{"formula": "InMnO3 (indium manganese oxide)", "sg": "No. 194", "case": "at a pressure of 3 GPa", "xc": "SevenNet-l3i5 (machine-learned potential)", "wavenumber of the lowest-lying optical phonon at the Brillouin zone centre (negative if imaginary) [cm^-1]": 80.15}
{"formula": "Cu3Ag4 intermetallic", "sg": "No. 107", "xc": "r2SCAN", "real part of the relative permittivity at 633 nm": -13, "ε2 at 633 nm": 3.3}
{"formula": "WIn2AsO8", "sg": "Cmmm", "xc": "TPSS", "calculated bandgap [eV]": 0.0}
{"formula": "γ-TeO2", "sg": "P212121", "case": "+4.5% shear strain between [010] and [100]", "xc": "GLLB-SC", "calculated bandgap [eV]": 4.9, "expt.": "unstrained TeO2 (α, P41212): optical gap = 3.75 eV"}
{"formula": "Sr4BiO13P3", "sg": "No. 11", "xc": "r2SCAN", "remark": "has imaginary modes", "electronic part of the relative permittivity (εel)": 3.05, "lattice contribution to the static dielectric constant": 8.31, "refraction index": 1.75, "n_max − n_min": 0.029, "reflectance in the transparent region below the gap": 0.074, "optical polarizability [Å³ per formula unit]": 28.9}
{"formula": "β-Ga2O3", "case": "zinc-chlorine pair (Zn_Ga–Cl_O)", "xc": "HSE06", "total magnetization for charge state q = +2 [Bohr magnetons]": 0, "total magnetization for charge state q = +1 [Bohr magnetons]": 1, "total magnetization for charge state q = 0 [Bohr magnetons]": 0}
{"formula": "AlS (aluminum sulfide)", "sg": "No. 58", "xc": "r2SCAN", "hole effective mass along a [m_e]": 0.48, "mh* along b [m_e]": 1.3, "effective hole mass along the crystallographic c axis [m_e]": 4.1}
{"formula": "ZnLaGeI", "sg": "No. 166", "case": "biaxial ε∥ = +3.6%, (0001) plane", "xc": "OFR2", "calculated bandgap [eV]": 0.4}
{"formula": "PtTe4", "sg": "C2/m", "xc": "r2SCAN+rVV10", "magnetization M [μB per atom]": 0.0}
{"formula": "bixbyite In2O3", "case": "oxygen-hydrogen pair (O_i–H_i)", "xc": "HSE06", "binding energy Eb for Fermi level in the middle of the gap (> 0 is attractive) [eV]": 0.15, "binding energy Eb for Fermi level at the conduction band minimum (> 0 is attractive) [eV]": 1.31, "binding energy Eb for neutral pair from neutral constituents (> 0 is attractive) [eV]": 0.56}
{"formula": "RaBPO5", "sg": "No. 154", "xc": "r2SCAN", "hull distance [meV per atom]": 0.0, "atomization energy per atom [eV/atom]": 6.02, "ρ_calc [g/cm3]": 5.34, "formation energy with SOC [eV/atom]": -2.867}
{"formula": "Dy2Pd2In intermetallic", "sg": "No. 127", "case": "(100) face, outermost layer half a plane of In, subsurface Pd", "xc": "r2SCAN", "mean of the two principal surface stresses (tension positive) [N/m]": 0.6}
{"formula": "Ca2GeSiN4", "sg": "No. 82", "case": "nitrogen-site vacancy", "xc": "DD-RSH-CAM", "ε(3+/2+) − Ev [eV]": 1.38, "Ec − ε(3+/2+) [eV]": 4.17, "ε(2+/1+) − Ev [eV]": 1.50, "Ec − ε(2+/1+) [eV]": 4.06, "ε(1+/0) − Ev [eV]": 3.62, "donor ionization energy (1+/0) [eV]": 1.94}
{"formula": "TiCuSi2 (titanium copper silicide)", "sg": "No. 129", "xc": "r2SCAN", "wavenumber of the lowest-lying optical phonon at the Brillouin zone centre (negative if imaginary) [cm^-1]": 147.0}
{"formula": "Sc4ZrN5 (scandium zirconium nitride)", "sg": "No. 71", "case": "(010) face, 4.5 Å thick layer", "xc": "PBEsol", "density of states N(E) averaged over approximately EF ± 0.2 eV [states/eV per atom]": 0.292}
{"formula": "ScAuSi (scandium gold silicide)", "sg": "No. 187", "xc": "r2SCAN", "rigidity modulus [GPa]": 74, "Young's modulus [GPa]": 185}
{"formula": "GaPSe3S", "sg": "No. 1", "xc": "r2SCAN+rVV10 and r2SCAN", "vibrational frequency with the highest IR intensity [cm^-1]": 509, "intensity of the strongest IR band [km/mol]": 381, "total IR intensity [km/mol]": 1631, "highest LO frequency of the IR-active modes [cm^-1]": 531}
{"formula": "HfW2Se8 (hafnium tungsten selenide)", "sg": "No. 164", "xc": "LDA", "remark": "doubtful: it includes the strain energy of another functional's geometry", "E_form [eV/atom]": -0.1}
{"formula": "ScGe2 (scandium germanide)", "sg": "No. 63", "case": "(001) in-plane biaxial strain of +2%, no out-of-plane cell relaxation", "xc": "PBEsol", "wavenumber of the lowest-lying optical phonon at the Brillouin zone centre (negative if imaginary) [cm^-1]": 79.21}
{"formula": "ordered CdTe0.25Se0.75", "sg": "No. 25", "xc": "r2SCAN with spin–orbit coupling", "remark": "The undoped crystal's own electrons and holes change the coefficient by 10 μV/K or more up to 10¹⁸ per cm³ at 900 K, and the second set's often at heavier doping and lower temperature too. Those values hang on the gap, and on giving electrons and holes the same relaxation time. r2SCAN usually makes a gap too narrow. HSE06 gives these bands a gap of 1.16 eV", "a-axis Seebeck coefficient αa (undoped, T = 600 K) [μV K⁻¹]": -244, "a-axis Seebeck coefficient αa (undoped, T = 900 K) [μV K⁻¹]": -174, "thermopower S (undoped, b direction, 600 K) [μV K⁻¹]": -661, "thermopower S (undoped, b direction, 900 K) [μV K⁻¹]": -446, "intrinsic Seebeck coefficient along the c axis at 600 K [μV K⁻¹]": -556, "intrinsic Seebeck coefficient along the c axis at 900 K [μV K⁻¹]": -378}
{"formula": "CuInHfSe3", "sg": "Cmcm", "xc": "r2SCAN", "elastic stiffness C11 [GPa]": 102, "elastic stiffness C12 [GPa]": 20.8, "elastic stiffness C13 [GPa]": 14.3, "elastic stiffness C22 [GPa]": 49.2, "elastic stiffness C23 [GPa]": 17.4, "elastic stiffness C33 [GPa]": 121}
{"formula": "Ba10Bi4O3 (barium bismuth oxide)", "sg": "No. 139", "xc": "r2SCAN+rVV10", "Fermi-level density of states [per eV per atom]": 0.44}
{"formula": "YAB (YAl3B4O12)", "sg": "No. 155", "case": "(11-23) face, outermost layer 2 O (out of 3 O), subsurface B, Al (out of Al2BO), half a plane of O, half a plane of O, Al, half a plane of B, O (out of YO), half a plane of O and 3 O, from the bulk band edges", "xc": "r2SCAN", "E_vac − E_CBM [eV]": 1.6}
{"formula": "YAg3P (yttrium silver phosphide)", "sg": "No. 99", "case": "in the YPt3P lattice", "xc": "PBEsol", "density of states N(E) averaged over approximately EF ± 0.2 eV [states/eV per atom]": 0.373, "directionally averaged bare plasma frequency [eV]": 4.550, "basal-plane Drude plasma energy ħω_p [eV]": 4.421, "ħω_p,c [eV]": 4.797, "orientationally averaged ρλ figure of merit [10⁻¹⁶ Ω m²]": 15.71, "ab-plane ρ × λ [10⁻¹⁶ Ω m²]": 14.93}